DFT results

Within r2SCAN, BaIn6Ga2 [P4/mmm] is found to have a Fermi-level DOS projected onto Ba 5d orbitals (per eV per Ba atom) of 0.62, a Fermi-level DOS projected onto In 5s orbitals (per eV per In atom) of 0.16, a Fermi-level DOS projected onto In 5p orbitals (per eV per In atom) of 0.30, a Fermi-level DOS projected onto Ga 4s orbitals (per eV per Ga atom) of 0.043 and a Fermi-level DOS projected onto Ga 4p orbitals (per eV per Ga atom) of 0.39.
Ba5ScSe6 [C2/m] was studied in r2SCAN+rVV10, where its Fermi-level DOS projected onto Ba 5d orbitals (per eV per Ba atom) equals 0.37, its Fermi-level DOS projected onto Sc 3d orbitals (per eV per Sc atom) equals 1.05 and its Fermi-level DOS projected onto Se 4p orbitals (per eV per Se atom) equals 0.029.